Simulation summary

Within r²SCAN+SOC, BaCa2Mg (P4/mmm) is found to have a unit cell volume (Z = 1) of 170.0 Å³ and a volume per atom of 42.50 Å³.

Within HSEsol, Mo1 Sn2 (Fddd, No. 70) is found to have a unit cell volume of 962.1 Å³, a number of formula units Z of 16 and a volume per atom of 20.04 Å³.

Ba1 Mg2 Sb2 (P-3m1, No. 164) was studied in DFT-LDA, where its unit cell volume equals 153.2 Å³ and its number of formula units Z equals 1.

Ga1 In1 Mo2 O8 (Imm2, No. 44) was studied in MACE-MPA-0 (machine-learned potential), where its unit cell volume equals 285.7 Å³ and its number of atoms in the cell equals 24.

B2 Ba2 N6 Pb1 Sr3 (I4mm, No. 107) was studied in r²SCAN, where its unit cell volume (Z = 2) equals 532.4 Å³.

Within PET-MAD-S 1.6 (machine-learned potential), FrAg3S2 (P-3m1) (remark: doubtful: it relaxed to a cell whose proportions differ from the given one's by over 8%) is found to have a unit cell volume (6 atoms) of 192.6 Å³ and a volume per atom of 32.10 Å³.

Within r²SCAN+rVV10, C4H10N4O2 (C2/c, No. 15) is found to have a unit cell volume (80 atoms) of 661.6 Å³.

Within SevenNet-0 (machine-learned potential), Al2 As5 Ga3 In1 N1 (Cm, No. 8) is found to have a unit cell volume (Z = 2) of 542.4 Å³.

Within r²SCAN, LiMnPO4 (Pnma) is found to have a unit cell volume of 299.6 Å³ and a number of formula units Z of 4.

MgZr2Sn (P4/mmm) was studied in GGA-PBEsol, where its unit cell volume (4 atoms) equals 84.22 Å³.

Within GGA-PBE, MoO2Se (P4/mmm) is found to have a unit cell volume of 73.18 Å³ and a number of atoms in the cell of 4.

Within PET-MAD-S 1.6 (machine-learned potential), ZrTiSi2 (Pmn21) is found to have a unit cell volume of 130.1 Å³, a number of formula units Z of 2 and a volume per atom of 16.27 Å³.

Ca1 Ni2 O6 Pt1 (C2, No. 5) was studied in r²SCAN, where its unit cell volume equals 247.8 Å³ and its number of formula units Z equals 2.

Within r²SCAN+D3(BJ), As2 S1 Se2 (R-3m, No. 166) is found to have a unit cell volume (hexagonal axes) of 330.2 Å³ and a number of atoms in the cell of 15.

Bi1 Se3 Tl3 (R3m, No. 160) was studied in r²SCAN, where its unit cell volume (hexagonal axes, Z = 3) equals 669.9 Å³.

Within GGA-PBEsol, Cu2 H4 Na1 Rb1 (F-43m, No. 216) is found to have a unit cell volume of 424.9 Å³ and a number of atoms in the cell of 32.

βII-Li3VO4 was studied in PET-MAD-S 1.6 (machine-learned potential), where its unit cell volume equals 167.8 Å³ and its number of formula units Z equals 2.

rodolicoite (FePO4) was studied in PET-OMat-S (machine-learned potential) (remark: not the ground state), where its unit cell volume (Z = 3) equals 270.7 Å³.

Within HSE, Hf1 O3 Zn1 (R3c, No. 161) is found to have a unit cell volume (hexagonal axes) of 347.7 Å³ and a number of atoms in the cell of 30.

brezinaite (Cr3S4) (C2/m, No. 12) was studied in r²SCAN, where its unit cell volume equals 234.1 Å³, its number of formula units Z equals 2 and its volume per atom equals 16.72 Å³.

Within r²SCAN, Co1 Hf1 In1 (Cmcm, No. 63) is found to have a unit cell volume (Z = 4) of 219.2 Å³ and a volume per atom of 18.27 Å³.

Ir1 Na3 O8 Tl3 (R-3m, No. 166) was studied in r²SCAN, where its unit cell volume (hexagonal axes, Z = 3) equals 632.7 Å³.

Within r²SCAN, B2 OsAl is found to have a unit cell volume (2 atoms) of 26.92 Å³.

Bi1 Sc1 (Fm-3m, No. 225) was studied in r²SCAN, where its unit cell volume equals 218.3 Å³ and its number of formula units Z equals 4.